| Formula | Symmetry | Case | Theory | Remark | Result |
|---|---|---|---|---|---|
| W$_{1.5}$Mo$_{0.5}$B | I4/mcm | statistically disordered mixed crystal | DFT (r2SCAN) | The cell didn't keep the structure that is given, since the atoms of one kind of site moved 0.16 Å together, so its values are those of a distorted form | mixing enthalpy ΔH$_{mix}$ -6.4 meV/atom; regular solution parameter Ω -0.051 eV per shared site; crystallographic density D$_{x}$ 15.13 g cm⁻³; excess volume relative to Vegard's law 0.1 % |
| Ca0.108Sr0.892O | Fm-3m | random alloy | DFT (r2SCAN) | - | mixing enthalpy ΔH$_{mix}$ 11.6 meV/atom; regular solution parameter Ω 0.242 eV per shared site; crystallographic density D$_{x}$ 4.86 g cm⁻³; excess volume relative to Vegard's law 0.2 % |
| Ca$_{0.5}$Gd$_{0.5}$TiO$_{3}$ | Pnma | statistically disordered mixed crystal | r²SCAN+U | - | mixing enthalpy ΔH$_{mix}$ -3.0 meV/atom; regular solution parameter Ω -0.059 eV per shared site; net spin magnetic moment per atom 0.60 Bohr magnetons per atom; crystallographic density D$_{x}$ 5.60 g cm⁻³; excess volume relative to Vegard's law 0.2 % |
| Mn$_{0.75}$V$_{0.25}$B$_{2}$ | P6/mmm | statistically disordered mixed crystal | DFT (r2SCAN) | - | mixing enthalpy ΔH$_{mix}$ 27.4 meV/atom; regular solution parameter Ω 0.439 eV per shared site; crystallographic density D$_{x}$ 5.31 g cm⁻³; excess volume relative to Vegard's law 0.4 % |
| WS0.5Se1.5 | P63/mmc | random alloy | r²SCAN+rVV10 | - | mixing enthalpy ΔH$_{mix}$ 1.9 meV/atom; regular solution parameter Ω 0.015 eV per shared site; crystallographic density D$_{x}$ 8.77 g cm⁻³; excess volume relative to Vegard's law 0.4 % |
| Cr$_{0.125}$Zn$_{0.875}$O | P6$_{3}$mc | statistically disordered mixed crystal | DFT (r2SCAN) | - | mixing enthalpy ΔH$_{mix}$ 32.4 meV/atom; regular solution parameter Ω 0.593 eV per shared site; crystallographic density D$_{x}$ 5.62 g cm⁻³; excess volume relative to Vegard's law 0.6 % |
| La$_{0.073}$In$_{0.927}$P | F$\bar{4}$3m | statistically disordered mixed crystal | r²SCAN+rVV10 | - | mixing enthalpy ΔH$_{mix}$ 26.1 meV/atom; regular solution parameter Ω 0.773 eV per shared site; crystallographic density D$_{x}$ 4.72 g cm⁻³; excess volume relative to Vegard's law -0.9 % |
| Pt$_{0.508}$Au$_{0.492}$ | Fm$\bar{3}$m | statistically disordered mixed crystal | DFT (r2SCAN) | - | mixing enthalpy ΔH$_{mix}$ 46.8 meV/atom; regular solution parameter Ω 0.187 eV per shared site; crystallographic density D$_{x}$ 19.94 g cm⁻³; excess volume relative to Vegard's law -0.3 % |
| FeNi$_{0.75}$Pd$_{0.25}$ | P4/mmm | statistically disordered mixed crystal | DFT (r2SCAN) | - | mixing enthalpy ΔH$_{mix}$ 20.6 meV/atom; regular solution parameter Ω 0.220 eV per shared site; net spin magnetic moment per atom 1.76 Bohr magnetons per atom; crystallographic density D$_{x}$ 8.88 g cm⁻³; excess volume relative to Vegard's law 0.6 % |
| HgTe$_{0.5}$S$_{0.5}$ | P3$_{2}$21 | statistically disordered mixed crystal | r²SCAN+rVV10 | - | mixing enthalpy ΔH$_{mix}$ 27.2 meV/atom; regular solution parameter Ω 0.217 eV per shared site; crystallographic density D$_{x}$ 8.40 g cm⁻³; excess volume relative to Vegard's law 2.0 % |
| Hf$_{1.5}$Zr$_{0.5}$Si | I4/mcm | statistically disordered mixed crystal | DFT (r2SCAN) | - | mixing enthalpy ΔH$_{mix}$ 2.6 meV/atom; regular solution parameter Ω 0.021 eV per shared site; crystallographic density D$_{x}$ 10.08 g cm⁻³; excess volume relative to Vegard's law 0.0 % |
| Cu$_{0.75}$Ag$_{1.25}$CdSiS$_{4}$ | Pmn2$_{1}$ | statistically disordered mixed crystal | DFT (r2SCAN) | - | mixing enthalpy ΔH$_{mix}$ 9.8 meV/atom; regular solution parameter Ω 0.167 eV per shared site; crystallographic density D$_{x}$ 4.46 g cm⁻³; excess volume relative to Vegard's law -0.2 % |
| VP$_{0.75}$Mo$_{0.25}$O$_{5}$ | P4/n | statistically disordered mixed crystal | r²SCAN+U+rVV10 | - | mixing enthalpy ΔH$_{mix}$ 22.9 meV/atom; regular solution parameter Ω 0.854 eV per shared site; crystallographic density D$_{x}$ 3.72 g cm⁻³; excess volume relative to Vegard's law 0.2 % |